First-principles data

## ZrHf2NbN4 (P4/mmm)
SevenNet-0 (machine-learned potential) results
unit cell volume: 93.97 Å³
number of formula units Z: 1

## triclinic Bi16MoMg7Ca16 (P1)
r2SCAN+rVV10 results
unit cell volume (Z = 1): 1229 Å³
volume per atom: 30.72 Å³

## orthorhombic Ru6WTi5 (Immm)
HISS results
unit cell volume: 340.5 Å³
number of formula units Z: 2
volume per atom: 14.19 Å³

## orthorhombic ZnCaBaN2 (Cmcm)
MACE-MPA-0 (machine-learned potential) results
unit cell volume: 399.9 Å³
number of formula units Z: 4
volume per atom: 20.00 Å³

## cubic CoS2 (Pa-3)
vdW-DF3-opt2 results
unit cell volume: 163.3 Å³
number of atoms in the cell: 12

## rhombohedral CaMgS2 (R-3m)
PBEsol+D3 results
unit cell volume (hexagonal axes): 235.2 Å³
number of atoms in the cell: 12

## AgCoSe4 (P2/m)
r²SCAN results
unit cell volume (Z = 1): 124.2 Å³
volume per atom: 20.70 Å³

## cubic TiSi (Fm-3m)
r²SCAN results
unit cell volume (8 atoms): 131.8 Å³
volume per atom: 16.47 Å³

## Ti3C2 MXene (P63/mmc)
GFN1-xTB (tight binding) results
unit cell volume (Z = 2): 122.7 Å³

## tetragonal FeCuLuBaO5 (P4mm)
LDA results
remark: not the ground state
unit cell volume: 105.5 Å³
number of formula units Z: 1

## cubic YbRbFr2Cl6 (Fm-3m)
r2SCAN+rVV10 results
unit cell volume: 1427 Å³
number of atoms in the cell: 40
volume per atom: 35.67 Å³

## cubic GeS (Fm-3m)
WC results
unit cell volume: 152.8 Å³
number of atoms in the cell: 8

## monoclinic Be2P2O7 (C2/m)
r2SCAN+rVV10 results
unit cell volume: 276.3 Å³
number of atoms in the cell: 22
volume per atom: 12.56 Å³

## tetragonal MoV2S6 (P42/mnm)
r²SCAN results
unit cell volume (Z = 2): 320.1 Å³
volume per atom: 17.78 Å³

## CF3I (Cmce)
rVV10 results
remark: doubtful: this method may have relaxed the cell to another structure than the given one
unit cell volume (40 atoms): 792.0 Å³

## cubic Pt (Fm-3m)
r²SCAN results
unit cell volume: 61.33 Å³
number of atoms in the cell: 4
volume per atom: 15.33 Å³